Within r2SCAN+rVV10, for the best-conducting or the mean polarisation, Li5Sb4 (#71) is found to have a lowest plasmon energy (best-conducting or mean polarization) of 14.29 eV. Within GGA-PBE, Li8Se3O (Pm-3m) is found to have a volume per atom of 15.4 Å^3/atom. Within r2SCAN+rVV10, TiNi2Si2 (#139) (remark: the magnetic order is undecided) is found to have a maximum local magnetic moment of 0.13 Bohr magnetons, a magnetisation μ0M of 0.07 T, a magnitude of the spin polarisation of the Fermi-level density of states of 15 % and an energy gain of the FM state over the most stable alternative spin configuration of 1 meV per magnetic atom. Within GGA-PBE, NaAlO2 (sodium aluminate) (#33) is found to have a K0 of 80 GPa. LiAl3 (#194) was studied in GGA-PBEsol, where its magnetization M equals 0.00 μB/atom. wurtzite silicon carbide (+1% biaxial strain in the (10-10) plane) was studied in Tersoff (force field), where its E_strained − E_unstrained equals 3.553 meV/atom and its direction-averaged in-plane stress σip (positive for tension) equals 5.548 GPa. ThIr2Ge2 (#129) was studied in r²SCAN, where its crystallographic density Dx equals 13.78 g/cm³, its E_coh per atom equals 6.48 eV per atom and its density of states at the Fermi level equals 0.55 per eV per atom. PbIF (lead fluoroiodide) (#62) was studied in HSE, where its calculated band gap Eg equals 3.61 eV. BaPdS2 (#63) was studied in rev-vdW-DF2, where its volume per atom equals 25.2 Å^3/atom. BaFeO4 (barium ferrate) (#62) (double counting: following, kelvin: 600) was studied in PBEsol+DMFT at 600 K, paramagnetic, where its DMFT bandgap Eg in the PM phase equals 0.7 eV, its largest screened local moment along one axis from paramagnetic DMFT equals 1.6 Bohr magnetons and its maximum instantaneous local moment along a single axis (DMFT) equals 2.21 Bohr magnetons. MnReF6 (#87) was studied in r2SCAN with spin-orbit coupling in second variation, where its r2SCAN orbital moment on the atom with the largest magnetic moment equals 0.008 Bohr magnetons. Within DD-r2SCANH with spin-orbit coupling, rhodium(III) oxide(III) is found to have a DD-r²SCANH direct–fundamental gap difference Eg,dir − Eg of 0.01 eV. Within r²SCAN, Ni2MnGa (#139) is found to have a volume per atom of 12.0 Å^3/atom. Within rVV10, WMoS2Te2 (#8) is found to have a lowest ω_opt(Γ) (< 0 if imaginary) of 89.44 1/cm. Ca2ZnN2 (#139) was studied in GGA-PBEsol, where its lowest ω_opt(Γ) (< 0 if imaginary) equals 163.1 1/cm, its κl,avg (300 K) equals 11.23 W/m·K, its phonon thermal conductivity κph in the plane normal to c at 300 K equals 9.858 W/m·K, its c-axis component of the lattice thermal conductivity tensor at 300 K equals 13.96 W/m·K and its mean phonon thermal conductivity κph at 300 K, excluding phonon-isotope scattering equals 11.96 W/m·K. Ba3In9BiTe2 (#139) was studied in r2SCAN+rVV10, where its crystallographic density Dx equals 6.50 g/cm³, its E_compound − E_competing phases equals 54 meV/atom, its E_coh per atom equals 3.22 eV per atom and its density of states at the Fermi level equals 0.28 per eV per atom.